1. Hf6ZnIn (P4/mmm, #123): DFT (r2SCAN) quadrupole coupling size (In) 15.6 MHz, highest NQR line (In) 2.60 MHz
2. Pd2AlSn (P4/mmm): DFT (r2SCAN) quadrupole coupling size (Al) 4.93 MHz, highest NQR line (Al) 1.48 MHz, field gradient Vzz (Sn) -5.92 ×10²¹ V/m², field gradient's asymmetry (Sn) 0.00
3. CaNiSn4 (Cmcm, #63): DFT (r2SCAN) quadrupole coupling size (Ni) 3.11 MHz, highest NQR line (Ni) 1.56 MHz
4. LaRhPdSbAs (P4/nmm, #129): DFT (r2SCAN) quadrupole coupling size (As) 2.85 MHz, highest NQR line (As) 1.43 MHz
5. CoNbTe2 (Cmce): r2SCAN+rVV10 quadrupole coupling size (Nb) 66.5 MHz, highest NQR line (Nb) 11.0 MHz
6. Ba3Sr2Mg2Au4 (P-3m1, #164): r2SCAN+rVV10 quadrupole coupling size (Mg) 10.2 MHz, highest NQR line (Mg) 3.06 MHz
7. V2Os2Al (I4/mmm, #139): DFT (r2SCAN) quadrupole coupling size (Al) 1.76 MHz, highest NQR line (Al) 0.529 MHz
8. ZnMn3O7·3H2O (R-3): r2SCAN+U+rVV10 quadrupole coupling size (Mn) 14.1 MHz, highest NQR line (Mn) 3.93 MHz
9. Hf2ZrZn (P2/m, #10): DFT (r2SCAN) quadrupole coupling size (Zn) 2.47 MHz, highest NQR line (Zn) 0.665 MHz
10. Ca3Mo2Si3O12 (Ia-3d): r2SCAN+U quadrupole coupling size (Mo) 1.32 MHz, highest NQR line (Mo) 0.396 MHz, field gradient Vzz (Si) -1.60 ×10²¹ V/m², field gradient's asymmetry (Si) 0.00, field gradient Vzz (O) 6.45 ×10²¹ V/m², field gradient's asymmetry (O) 0.54
11. SrMgRhCu (R3m, #160): DFT (r2SCAN) quadrupole coupling size (Mg) 13.1 MHz, highest NQR line (Mg) 3.94 MHz, field gradient Vzz (Rh) 3.89 ×10²¹ V/m², field gradient's asymmetry (Rh) 0.00, field gradient Vzz (Cu) 5.67 ×10²¹ V/m², field gradient's asymmetry (Cu) 0.00
12. LaMg2SnSi (I4mm, #107): DFT (r2SCAN) quadrupole coupling size (Mg) 1.36 MHz, highest NQR line (Mg) 0.403 MHz, field gradient Vzz (Sn) 16.8 ×10²¹ V/m², field gradient's asymmetry (Sn) 0.00, field gradient Vzz (Si) 3.59 ×10²¹ V/m², field gradient's asymmetry (Si) 0.00
13. Ca2MnRh4As3 (P-4m2, #115): DFT (r2SCAN) quadrupole coupling size (Mn) 10.5 MHz, highest NQR line (Mn) 3.15 MHz
14. Ag4Zn2Al (Cmmm, #65): DFT (r2SCAN) quadrupole coupling size (Al) 4.82 MHz, highest NQR line (Al) 1.42 MHz
15. Tl2BaThSe4 (P2/m, #10): r2SCAN+rVV10 quadrupole coupling size (Th) 1320 MHz, highest NQR line (Th) 350 MHz
16. Sr2Pt6BAs (I4mm): DFT (r2SCAN) quadrupole coupling size (B) 0.826 MHz, highest NQR line (B) 0.413 MHz, field gradient Vzz (As) -4.22 ×10²¹ V/m², field gradient's asymmetry (As) 0.00, quadrupole coupling size (As) 31.7 MHz, highest NQR line (As) 15.9 MHz